First-principles data

At the r2SCAN+rVV10 level, Li₃TlCl₆ in R3, no. 146 shows a calculated minimum vertical gap between the valence and conduction bands of 2.82 eV.